DFT results

Crystal & Space group & Case & Theory & Remark & Formation energy [eV/atom] \\
\hline
ordered Ba$_{0.75}$Sr$_{0.25}$ZrO$_3$ & I4/mmm & - & r2SCAN+rVV10 & - & -3.65 \\
Tl$_3$CeSb$_3$Se$_8$ & R-3m & - & r2SCAN+rVV10 & - & -0.66 \\
Mn$_5$CP$_2$ & Pmna & - & r2SCAN+rVV10 & - & -0.29 \\
Cs2TlF6 & Fm-3m & - & DFT-r2SCAN & - & -2.23 \\
HfCrSi & Pnma & - & DFT-PBEsol & - & -0.63 \\
SrCuCoF$_6$ & C2 & - & r2SCAN+U & - & -2.79 \\
ordered Hg$_{0.5}$Cd$_{0.5}$S & Pmn2$_1$ & - & r2SCAN+rVV10 & - & -0.49 \\
NbWS$_3$Te & Pmm2 & - & revTPSS & doubtful: it includes the strain energy of another functional's geometry & -0.74 \\
RuAgSn$_4$ & I4/mcm & - & DFT-r2SCAN & - & -0.04 \\
Hf3Ni4P4 & Immm & - & DFT-r2SCAN & - & -1.00 \\
AlPSe & C2/m & - & r2SCAN+rVV10 & - & -0.58 \\
Rb2AgAsF6 & Fm-3m & - & DFT-PBEsol & - & -2.14 \\
Pb$_{0.756}$Sr$_{0.244}$Se & Fm-3m & disordered solid solution & r2SCAN+rVV10 & - & -1.08 \\
NiRu & P4/mmm & - & DFT-HSE06 & - & 0.28 \\
ordered ScTa$_{0.5}$Nb$_{0.5}$O$_4$ & P-1 & - & DFT-PBEsol & - & -3.18 \\
ScRuRh$_2$B & P4/mmm & - & DFT-PBEsol & - & -0.60 \\
CaCu$_2$Sn$_2$ & I4/mmm & - & PET-OMat-S (machine-learned potential) & - & -0.27 \\
In14Ge6SeS28 & P-1 & - & DFT-r2SCAN & - & -0.53 \\
ZrSeF$_2$ & Pnma & - & r2SCAN+rVV10 & - & -3.06 \\
CuHfF$_6$ & I4/mmm & - & r2SCAN+U & - & -3.22 \\
TiMoPt$_4$ & Pmmm & - & DFT-PBEsol & - & -0.66 \\
MnSe$_3$O$_9$ & Cc & - & r2SCAN+U & - & -0.91 \\
KGdTe$_2$ & R-3m & - & r2SCAN+rVV10 & - & -1.64 \\
MoPt3Si4 & Pnma & - & DFT-r2SCAN & - & -0.66 \\
NbFeGa & P-62m & - & DFT-r2SCAN & - & -0.16 \\
Rb$_2$LiNbTe$_4$ & Fddd & - & r2SCAN+rVV10 & - & -0.92 \\
ScRuNiAl & F-43m & - & DFT-HSE06 & - & -0.78 \\
ZrAu2In & Pmmm & - & DFT-r2SCAN & - & -0.43 \\
ZnSc8Hf6N15 & C2/m & - & DFT-r2SCAN & - & -1.99 \\
Ga0.633Mn0.367Sb & F-43m & random alloy & r2SCAN+rVV10 & - & -0.06 \\
Ti$_3$C$_2$N & Immm & - & DFT-r2SCAN & - & -1.35 \\
Zr$_2$TiN$_4$ & P2$_1$/c & - & DFT-r2SCAN & - & -1.73 \\